Computed values

According to MACE-MPA-0 (machine-learned potential), Nb₂TaP₃ (space group P-3m1) has a volume of the unit cell of 90.51 Å³ and a number of formula units Z of 1.
At the SevenNet-0+D3(BJ) (machine-learned potential) level, NbTaP₂ (space group Imm2) shows a unit cell volume of 124.6 Å³ and a number of atoms in the cell of 8.